DFT results

Within PBEsol+DMFT, Ti2AgPdGa2 (space group P-6m2, No. 187) (under 12 GPa pressure) is found to have an electronic specific heat coefficient of 11.448 mJ/(mol K²).
The (11-20) face of CoCuAl3 (space group R3m, No. 160) (4.1-Å-thick slab) was studied in PBEsol+DMFT, where its electronic specific heat coefficient equals 54.85 mJ/(mol K²).
Ni3Si (space group Pm-3m) (-1% uniaxial strain along [110]) was studied in PBEsol+DMFT, where its electronic specific heat coefficient equals 6.944 mJ/(mol K²).
Within PBEsol+DMFT, Y2NiAl4Ge2 (space group I4/mmm, No. 139) is found to have an electronic specific heat coefficient of 8.334 mJ/(mol K²).
Rh2Co (space group C2/m, No. 12) was studied in PBEsol+DMFT, where its electronic specific heat coefficient equals 30.96 mJ/(mol K²).
Mo3InO9 (space group P6mm) was studied in PBEsol+DMFT, where its electronic specific heat coefficient equals 33.85 mJ/(mol K²).
Na2VS2F (space group C2/m, No. 12) (under 4 GPa pressure) was studied in PBEsol+DMFT, where its electronic specific heat coefficient equals 7.698 mJ/(mol K²).
Within PBEsol+DMFT, Ni2Co3 (space group R-3m) is found to have an electronic specific heat coefficient of 86.95 mJ/(mol K²).
The (100) face of WRu4Al3 (space group I4/mmm, No. 139) (8.5-Å-thick slab) was studied in PBEsol+DMFT, where its electronic specific heat coefficient equals 13.936 mJ/(mol K²).
MgHfRuRh (space group F-43m, No. 216) was studied in PBEsol+DMFT, where its electronic specific heat coefficient equals 5.816 mJ/(mol K²).
The (100) face of Zr2Ni2Sn (space group P4_2/mnm, No. 136) (7.0-Å-thick slab) was studied in PBEsol+DMFT, where its electronic specific heat coefficient equals 14.135 mJ/(mol K²).
Within PBEsol+DMFT, TiZnGa2 (space group C2/m, No. 12) is found to have an electronic specific heat coefficient of 2.960 mJ/(mol K²).
fluorite-type CoSi2 (space group Fm-3m, No. 225) was studied in PBEsol+DMFT, where its electronic specific heat coefficient equals 2.550 mJ/(mol K²). Measurements on it find a Sommerfeld coefficient of 3.69 mJ/(mol K²) (low-temperature specific heat).
Within PBEsol+DMFT, RuPtNi2Ge2 (space group P4mm, No. 99) is found to have an electronic specific heat coefficient of 15.384 mJ/(mol K²).
Ti4CoGa3 (space group P4/mmm) was studied in PBEsol+DMFT, where its electronic specific heat coefficient equals 21.440 mJ/(mol K²).
LaScNi2Al2 (space group P-3m1) was studied in PBEsol+DMFT, where its electronic specific heat coefficient equals 16.836 mJ/(mol K²).
Ti2V3CN4 (space group P-6m2, No. 187) was studied in PBEsol+DMFT, where its electronic specific heat coefficient equals 20.02 mJ/(mol K²).
Ti2Te (space group I4/mmm) was studied in PBEsol+DMFT, where its electronic specific heat coefficient equals 6.573 mJ/(mol K²).
Within PBEsol+DMFT, TaTiSi2 (space group Pmc21) (2 + 2 superlattice) is found to have an electronic specific heat coefficient of 4.708 mJ/(mol K²).
Within PBEsol+DMFT, Ti4O5 (space group I4/m, No. 87) ((100) plane strained biaxially by -2%) is found to have an electronic specific heat coefficient of 12.825 mJ/(mol K²).
V5S4 (space group I4/m, No. 87) was studied in PBEsol+DMFT, where its electronic specific heat coefficient equals 18.927 mJ/(mol K²).
Within PBEsol+DMFT, A15 Nb3Au ((111) plane strained biaxially by +3%, remaining dimensions unchanged) is found to have an electronic specific heat coefficient of 23.584 mJ/(mol K²). Measurements on unstrained Nb3Au (A15, Pm-3n) find a Sommerfeld coefficient of 22.84 mJ/(mol K²).
Within PBEsol+DMFT, CoNiAl2 (space group P4/mmm) is found to have an electronic specific heat coefficient of 5.800 mJ/(mol K²).
Within PBEsol+DMFT, MoPt3 (space group Pm-3m, No. 221) ((001) plane strained biaxially by +1.5%) is found to have an electronic specific heat coefficient of 20.948 mJ/(mol K²).
V2W (space group I4/mmm, No. 139) was studied in PBEsol+DMFT, where its electronic specific heat coefficient equals 10.692 mJ/(mol K²).
The (001) face of Ir3Co4 (space group I4/mmm, No. 139) (12.2-Å-thick slab) was studied in PBEsol+DMFT, where its electronic specific heat coefficient equals 114.10 mJ/(mol K²).
TiSnSe4 (space group C2/m) (-1.2% biaxial strain in the (100) plane) was studied in PBEsol+DMFT, where its electronic specific heat coefficient equals 4.668 mJ/(mol K²).
Within PBEsol+DMFT, WCo3 (space group P-6m2, No. 187) is found to have an electronic specific heat coefficient of 37.000 mJ/(mol K²).
Within PBEsol+DMFT, MgLa2CoCd (space group P4/mmm) is found to have an electronic specific heat coefficient of 9.100 mJ/(mol K²).
Within PBEsol+DMFT, VS2 (space group P4_2/mnm, No. 136) (+3.38% shear, axes [001] and [110]) is found to have an electronic specific heat coefficient of 9.426 mJ/(mol K²).
Within PBEsol+DMFT, YPd4Cu2Si (space group R-3m, No. 166) is found to have an electronic specific heat coefficient of 8.512 mJ/(mol K²).
MoPt2Cu (space group P4/mmm, No. 123) was studied in PBEsol+DMFT, where its electronic specific heat coefficient equals 5.588 mJ/(mol K²).